Simulation summary

Within GGA-PBEsol, monoclinic MgPb2SSe3Sn in Pm is found to have a cell volume of 202.6 Å³ and a number of atoms in the cell of 8.
TiGa3 in Pm-3m was studied in PET-OMat-S (machine-learned potential), where its cell volume equals 64.03 Å³ and its number of atoms in the cell equals 4.
trigonal GaInN2 in P3m1 was studied in GGA-PBEsol, where its cell volume equals 53.41 Å³ and its number of formula units Z equals 1.
trigonal GeSi3 in P3m1 was studied in r²SCAN, where its cell volume equals 82.87 Å³ and its number of formula units Z equals 1.
rhombohedral BiI6Sb in R3 was studied in PET-OMat-S+D3(BJ) (machine-learned potential), where its cell volume (hexagonal axes) equals 989.3 Å³ and its number of atoms in the cell equals 24.
monoclinic SSeZr4 in C2/m was studied in HSEsol, where its cell volume equals 490.1 Å³ and its number of formula units Z equals 4.
B6Sb in R-3m was studied in MACE-MPA-0 (machine-learned potential), where its cell volume (hexagonal axes, 42 atoms) equals 445.2 Å³ and its volume per atom equals 10.60 Å³.
Within PET-OMAD-S (machine-learned potential), monoclinic Ca3Ga2Ru2Sr in Cm is found to have a cell volume of 925.6 Å³, a number of formula units Z of 4 and a volume per atom of 28.92 Å³.
orthorhombic AuBaIn in Pnma was studied in r²SCAN, where its cell volume (12 atoms) equals 345.7 Å³.
Within r²SCAN, monoclinic silicon pyrophosphate in P21/c is found to have a cell volume (40 atoms) of 435.2 Å³.
Mg2AuGa8 in P4/mmm was studied in r²SCAN, where its cell volume (Z = 1) equals 200.3 Å³.
Within GFN1-xTB (tight binding), orthorhombic ordered In0.5Ga0.25Al0.25N in Aem2 is found to have a cell volume of 470.0 Å³ and a number of atoms in the cell of 32.